Simulation summary

compound; symmetry; method; result
TlAsO4; I41/a; r²SCANh; "conventional cell volume 277.9 Å³; number of atoms in the cell 24; volume per atom 11.58 Å³"
InTaO4; P2_1/c, monoclinic; SevenNet-0 (machine-learned potential); "conventional cell volume 301.6 Å³; number of atoms in the cell 24"
CoSe; Pmmn, orthorhombic; r²SCAN+rVV10; conventional cell volume (4 atoms) 76.28 Å³
ordered Ga0.5Al0.5N; P3m1, trigonal; PBE+D3; "conventional cell volume 45.11 Å³; number of atoms in the cell 4"
NaCaAsO4; I-4, tetragonal; r²SCAN-L; "conventional cell volume 243.1 Å³; number of atoms in the cell 14"
HgBC4N4; R-3; r2SCAN; conventional cell volume (hexagonal axes, Z = 6) 1980 Å³
TiMn2 Laves phase; -; r2SCAN; "conventional cell volume (Z = 4) 170.2 Å³; volume per atom 14.18 Å³"
MnFe6Ni; Pmm2, orthorhombic; PBEsol; "conventional cell volume (Z = 1) 87.05 Å³; volume per atom 10.88 Å³"